Simulation summary

Ca2Sn3Bi3 in P-62m was studied in r²SCAN+rVV10, where its density of states at the Fermi level equals 0.34 per eV per atom.
Within r2SCAN, the (20-1) surface of Er2PdGa3 in Cm is found to have a r2SCAN E_ads(N₂, molecular) of -0.61 eV.
CBr₂O₄ in Pna2₁, No. 33 was studied in rMS-RPBEl (remark: doubtful: it includes the strain energy of another functional's geometry), where its E_form equals -0.16 eV atom⁻¹.
SnLi₂TeO₆ in Pnn2, No. 34 was studied in the Bethe-Salpeter equation (on r²SCAN's bands), where its S_1 exciton binding energy (BSE) equals 0.590 eV, its E(first non-dark singlet) − E(S_1) equals 225 meV and its E(S_1) − E(T_1) equals 207.4 meV.
Within r2SCAN, ordered Hf₀.₅Zr₀.₅Sb₀.₅P₀.₅ in P-6m2, No. 187 is found to have an E_form of -1.20 eV atom⁻¹.
Within rSCAN, Ag₃Pt in Pm-3m, No. 221 is found to have an E_form of -0.02 eV atom⁻¹.
GaNb₄C₂ in Cmcm, No. 63 was studied in r2SCAN, where its Ga-site V_zz equals 0.79 ×10²¹ V/m², its asymmetry parameter η of the Ga EFG tensor equals 0.55, its Ga NQCC (absolute value) equals 3.26 MHz, its highest nuclear quadrupole resonance frequency of gallium equals 1.71 MHz, its C-site V_zz equals -0.67 ×10²¹ V/m² and its asymmetry parameter η of the C EFG tensor equals 0.09.
P-6m2 GaSe(0001) on Immm Na2PtO2(001), fit 3 was studied in r²SCAN+rVV10, where its interface separation energy equals 0.382 J m⁻², its minimum interfacial distance equals 3.09 angstrom and its interface dipole potential step ΔV equals 1.26 eV.